monoclinic Mg₂Au₃Ag₄ [C2/m, no. 12] by PBEsol => volume 16.9 Å³/atom
monoclinic YMg₂Au₂ [P2₁/m, no. 11] by r2SCAN => volume 21.0 Å³/atom
triclinic InGa₂AlN₂P₂ [P1, no. 1] by r2SCAN => volume 16.3 Å³/atom
monoclinic CrWO₄ [Pc, no. 7] by r2SCAN+U => volume 10.6 Å³/atom